r2SCAN+rVV10 run on hexagonal ordered Ba0.5Ca0.5As (P-6m2, hexagonal) finished: CV,m at 50 K = 20.2 J/(mol K), CV,m at 100 K = 36.8 J/(mol K), CV,m at 200 K = 45.8 J/(mol K), CV,m at 298 K = 48.0 J/(mol K), CV,m at 600 K = 49.4 J/(mol K), CV,m at 1000 K = 49.8 J/(mol K)
r2SCAN+rVV10 run on hexagonal La3MnGaSe7 (P63, hexagonal) finished: CV,m at 50 K = 120 J/(mol K), CV,m at 100 K = 221 J/(mol K), CV,m at 200 K = 275 J/(mol K), CV,m at 298 K = 288 J/(mol K), CV,m at 600 K = 296 J/(mol K), CV,m at 1000 K = 299 J/(mol K)
r2SCAN+rVV10 run on orthorhombic SbAsTe3 (Pnma, orthorhombic) finished: CV,m at 50 K = 68.0 J/(mol K), CV,m at 100 K = 103.5 J/(mol K), CV,m at 200 K = 118.5 J/(mol K), CV,m at 298 K = 122.0 J/(mol K), CV,m at 600 K = 124.0 J/(mol K), CV,m at 1000 K = 124.5 J/(mol K)
r2SCAN meta-GGA run on trigonal BaZnSnF6 (P3, trigonal) finished: CV,m at 50 K = 61.2 J/(mol K), CV,m at 100 K = 123.3 J/(mol K), CV,m at 200 K = 182.7 J/(mol K), CV,m at 298 K = 203.4 J/(mol K), CV,m at 600 K = 218.7 J/(mol K), CV,m at 1000 K = 222.3 J/(mol K)
r2SCAN meta-GGA run on cubic CrAsTe (P213, cubic) finished: CV,m at 50 K = 20.4 J/(mol K), CV,m at 100 K = 47.1 J/(mol K), CV,m at 200 K = 65.4 J/(mol K), CV,m at 298 K = 70.5 J/(mol K), CV,m at 600 K = 73.8 J/(mol K), CV,m at 1000 K = 74.4 J/(mol K)
r2SCAN meta-GGA run on LiNbO3-type ZnSnO3 (R3c) finished: CV,m at 50 K = 14.5 J/(mol K), CV,m at 100 K = 40.5 J/(mol K), CV,m at 200 K = 77.5 J/(mol K), CV,m at 298 K = 96.5 J/(mol K), CV,m at 600 K = 116.0 J/(mol K), CV,m at 1000 K = 121.5 J/(mol K)
r2SCAN meta-GGA run on tetragonal LaRu2Ge2 (I4/mmm, tetragonal) finished: CV,m at 50 K = 35.5 J/(mol K), CV,m at 100 K = 77.5 J/(mol K), CV,m at 200 K = 108.5 J/(mol K), CV,m at 298 K = 117.0 J/(mol K), CV,m at 600 K = 122.5 J/(mol K), CV,m at 1000 K = 124.0 J/(mol K)
r2SCAN meta-GGA run on monoclinic NiFeS4 (P21/c, monoclinic) finished: CV,m at 50 K = 10.2 J/(mol K), CV,m at 100 K = 49.8 J/(mol K), CV,m at 200 K = 105.6 J/(mol K), CV,m at 298 K = 127.2 J/(mol K), CV,m at 600 K = 143.4 J/(mol K), CV,m at 1000 K = 147.6 J/(mol K)
r2SCAN+rVV10 run on rhombohedral HgIn4P4S (R3m, rhombohedral) finished: CV,m at 50 K = 82 J/(mol K), CV,m at 100 K = 140 J/(mol K), CV,m at 200 K = 205 J/(mol K), CV,m at 298 K = 227 J/(mol K), CV,m at 600 K = 243 J/(mol K), CV,m at 1000 K = 247 J/(mol K)
r2SCAN+rVV10 run on orthorhombic In2Se3 (indium(III) selenide) (Imm2, orthorhombic) finished: CV,m at 50 K = 53.5 J/(mol K), CV,m at 100 K = 90.0 J/(mol K), CV,m at 200 K = 113.5 J/(mol K), CV,m at 298 K = 119.5 J/(mol K), CV,m at 600 K = 123.5 J/(mol K), CV,m at 1000 K = 124.0 J/(mol K); vs expt.: In2Se3 (α): heat capacity 121.1 J/(mol K) (298.15 K)
r2SCAN meta-GGA run on Y2O2(O2) (C2/m) finished: CV,m at 50 K = 12.6 J/(mol K), CV,m at 100 K = 44.4 J/(mol K), CV,m at 200 K = 94.2 J/(mol K), CV,m at 298 K = 117.6 J/(mol K), CV,m at 600 K = 139.8 J/(mol K), CV,m at 1000 K = 145.8 J/(mol K)
r2SCAN meta-GGA run on Ba2CaF8 (Cm) finished: CV,m at 50 K = 68 J/(mol K), CV,m at 100 K = 154 J/(mol K), CV,m at 200 K = 229 J/(mol K), CV,m at 298 K = 252 J/(mol K), CV,m at 600 K = 268 J/(mol K), CV,m at 1000 K = 272 J/(mol K)
r2SCAN+rVV10 run on tetragonal Rb4OBr2 (I4/mmm, tetragonal) finished: CV,m at 50 K = 114.1 J/(mol K), CV,m at 100 K = 146.3 J/(mol K), CV,m at 200 K = 164.5 J/(mol K), CV,m at 298 K = 170.1 J/(mol K), CV,m at 600 K = 173.6 J/(mol K), CV,m at 1000 K = 174.3 J/(mol K)
r2SCAN meta-GGA run on orthorhombic Ga2SeS2 (Imm2, orthorhombic) finished: CV,m at 50 K = 32.5 J/(mol K), CV,m at 100 K = 66.5 J/(mol K), CV,m at 200 K = 101.5 J/(mol K), CV,m at 298 K = 113.0 J/(mol K), CV,m at 600 K = 121.5 J/(mol K), CV,m at 1000 K = 123.5 J/(mol K)
r2SCAN+rVV10 run on tetragonal Ag2BeSnSe4 (I-4, tetragonal) finished: CV,m at 50 K = 80.0 J/(mol K), CV,m at 100 K = 132.0 J/(mol K), CV,m at 200 K = 171.2 J/(mol K), CV,m at 298 K = 184.8 J/(mol K), CV,m at 600 K = 195.2 J/(mol K), CV,m at 1000 K = 198.4 J/(mol K)
r2SCAN meta-GGA run on cubic Mg6HfO8 (Fm-3m, cubic) finished: CV,m at 50 K = 20 J/(mol K), CV,m at 100 K = 86 J/(mol K), CV,m at 200 K = 216 J/(mol K), CV,m at 298 K = 285 J/(mol K), CV,m at 600 K = 348 J/(mol K), CV,m at 1000 K = 364 J/(mol K)